Computed values

r2SCAN with HSE06's shift gives amorphous Ta65La17Hf10Bi8 oxide (remark: a learned potential made the glass) a calculated Tauc gap of 4.650 eV and an index of refraction (n) for 633 nm light of 2.111. PET-OMAD-S (machine-learned potential) gives CGe8Pb (space group R3m) a c44 of 16.54 GPa, an isotropic Poisson ratio (VRH) of 0.374, a polycrystalline longitudinal sound velocity of 3.770 km/s, a transverse sound velocity v_t of the polycrystalline aggregate of 1.689 km/s and an elastic-constant Debye temperature T_D of 202.5 K.